Crystal, Symmetry, Functional, Interband ε2 (0.5 eV), Interband ε2 (0.75 eV), Interband ε2 (1 eV), Interband ε2 (1.25 eV), Interband ε2 (1.5 eV), Interband ε2 (2 eV)
La4Mg3Sc, "P4/mmm, no. 123", DFT (r2SCAN), 58, 42, 39, 32, 28, 19